Sr-Ni-Au compound Sr₃NiAu (No. 12) by DFT-r2SCAN => mean Sr Bader volume 30.9 Å3, mean Ni Bader volume 32.2 Å3, mean Au Bader volume 49.0 Å3
NaLi₂SrCaPN₄ (No. 4) by r2SCAN+U ΔSCF, scaled to measurement => estimated E_abs (Ce³⁺, lowest 4f→5d) 1.97 eV
ordered Rb₀.₅K₁.₅TeO₃ (No. 147) by DFT-r2SCAN => mean Rb Bader volume 26.0 Å3, mean K Bader volume 20.4 Å3, mean Te Bader volume 24.8 Å3, mean O Bader volume 19.5 Å3
HoAl₃(BO₃)₄(112̄3) (No. 155), a half-occupied layer of O termination above Al (out of Al₂BO), B, 2 O (out of 3 O), a half-occupied layer of O, O, a half-occupied layer of B, Al, 2 O, 2 O, Al₂B (out of Al₂BO) and B, from the bulk band edges by DFT-HSE06 (remark: 4f levels left out) => conduction band minimum below the vacuum level 1.12 eV
ordered CaAl₀.₅Ga₁.₅Te₄ (No. 6) by DFT-PBEsol => computed energy gap 0.35 eV
SiSe₂ (No. 122) by r2SCAN+rVV10 => ρ 4.03 g/cm3, energy above the convex hull of competing phases -500 meV/atom, cohesive energy of the solid 3.91 eV per atom [lab value: SiSe2 (phase not stated): density 3.665 g/cm³, cohesive energy 3.61 eV per atom (heats of formation)]
MgSb₄Te₇ (No. 164) by r2SCAN+rVV10 => minimum magnesium–tellurium bond distance d_min 2.97 Å, minimum antimony–tellurium bond distance d_min 2.98 Å
Mg8CoSn2 (C2/m) by DFT-r2SCAN => magnetic moment per atom 0.00 μB/atom
Zn₂GeTe₄ (No. 121) by r2SCAN+rVV10 (remark: without LO-TO splitting) => highest phonon wavenumber at q = 0 (without LO–TO splitting) 226 cm-1
walstromite (BaCa₂Si₃O₉), O vacancy, crystallographic site 2i, (x, y, z) = (0.23, 0.6, 0.88) by r2SCAN with HSE06 band edges (remark: further charges may be stable) => transition level (2+/0) above E_v 2.55 eV, transition level (2+/0) below E_c 3.96 eV, acceptor level (0/−) above E_v 6.23 eV, acceptor level (0/−) below E_c 0.28 eV
La-Pt-Sn compound LaPt₂Sn (No. 194) by DFT-r2SCAN => volume 22.2 A^3/atom
4H-SiC/a-Si₀.₉Zr₀.₁O₂ interface by r2SCAN with hybrid band edges (remark: a learned potential made the glass) => ΔE_v (4H-SiC relative to Si₀.₉Zr₀.₁O₂) 3.56 eV